nickel oxide (R-3m, No. 166) was studied in PBE, where its conventional cell volume (hexagonal axes, Z = 3) equals 55.22 Å³.

Within r2SCAN, TbIn3F6 (R3) is found to have a conventional cell volume (hexagonal axes) of 612.3 Å³, a number of atoms in the cell of 30 and a volume per atom of 20.41 Å³.

Co3Ru3Ge2Si (P-62m, No. 189) was studied in optPBE-vdW, where its conventional cell volume (Z = 1) equals 118.3 Å³.

CsRbSr2As2 (P4mm, No. 99) was studied in r2SCAN, where its conventional cell volume equals 244.3 Å³, its number of formula units Z equals 1 and its volume per atom equals 40.71 Å³.